{"formula": "Lu2SeS", "sg": "P4/mmm", "xc": "PET-MAD-S 1.6 (machine-learned potential)", "unit cell volume [Å³]": 83.02, "number of atoms in the cell": 4}
{"formula": "MoPt₂Ta₄W", "sg": "Amm2, orthorhombic", "xc": "PET-OMAD-S (machine-learned potential)", "unit cell volume [Å³]": 263.0, "number of formula units Z": 2, "volume per atom [Å³]": 16.44}
{"formula": "GeNi₃S₄", "sg": "Amm2, orthorhombic", "xc": "r2SCAN meta-GGA", "unit cell volume (Z = 2) [Å³]": 265.8}
{"formula": "Cu₄S₄SeSi₂Te", "sg": "Cm, monoclinic", "xc": "SevenNet-0 (machine-learned potential)", "unit cell volume [Å³]": 475.5, "number of formula units Z": 2}
{"formula": "Li₂O₆PuSc", "sg": "R3, rhombohedral", "xc": "r2SCAN+U", "unit cell volume (hexagonal axes, Z = 3) [Å³]": 336.9}
{"formula": "Ba₃F₉Tl", "sg": "R3̄m, rhombohedral", "xc": "r2SCAN meta-GGA", "unit cell volume (hexagonal axes) [Å³]": 4128, "number of atoms in the cell": 234}
{"formula": "W3Mo4", "sg": "C2/m", "xc": "PET-MAD-S 1.6 (machine-learned potential)", "unit cell volume [Å³]": 222.4, "number of atoms in the cell": 14}
{"formula": "Ti3Pt", "sg": "Pm-3n", "xc": "MS2", "unit cell volume [Å³]": 125.8, "number of atoms in the cell": 8}
{"formula": "MoO₄Pb₂", "sg": "P2₁/c, monoclinic", "xc": "r2SCAN+U", "unit cell volume (Z = 4) [Å³]": 483.0}
{"formula": "Ag₂Cl₃", "sg": "R3̄c, rhombohedral", "xc": "DFT (PBEsol)", "unit cell volume (hexagonal axes, 30 atoms) [Å³]": 657.9, "volume per atom [Å³]": 21.93}
{"formula": "2H β-GaSe", "xc": "MACE-MPA-0+D3(BJ) (machine-learned potential)", "unit cell volume (Z = 4) [Å³]": 198.7, "volume per atom [Å³]": 24.83}
{"formula": "Al₅As₃Ga₂P₄", "sg": "R3m, rhombohedral", "xc": "PET-MAD-S 1.6 (machine-learned potential)", "unit cell volume (hexagonal axes) [Å³]": 901.7, "number of atoms in the cell": 42}
{"formula": "ordered Zr₀.₅Ti₀.₅Pt₅", "sg": "C2/m, monoclinic", "xc": "DFT (PBEsol)", "unit cell volume [Å³]": 367.0, "number of atoms in the cell": 24}
{"formula": "S₂SeSn₂Zn", "sg": "Cmc2₁, orthorhombic", "xc": "r2SCAN meta-GGA", "unit cell volume (24 atoms) [Å³]": 677.2, "volume per atom [Å³]": 28.22}
{"formula": "CdIn₅La", "sg": "P4/mmm, tetragonal", "xc": "HSE06 hybrid DFT", "unit cell volume (Z = 1) [Å³]": 191.3}
{"formula": "CdSc₆SiZn₄", "sg": "Cmmm, orthorhombic", "xc": "r2SCAN meta-GGA", "unit cell volume (Z = 2) [Å³]": 451.7, "volume per atom [Å³]": 18.82}